Simulation summary

NbCoGe in F-43m was studied in r²SCAN, where its largest longitudinal component of the piezoelectric stress tensor in any direction equals 0.62 C/m2, its longitudinal piezoelectric d constant maximised over direction equals 2.9 pC/N, its maximum shear piezoelectric coefficient d equals 5.0 pC/N, its magnitude of the hydrostatic piezoelectric strain constant equals 0.0 pC/N, its highest longitudinal piezoelectric coefficient g equals 10.2 mV m/N and its (k_t²)_max equals 0.4 %.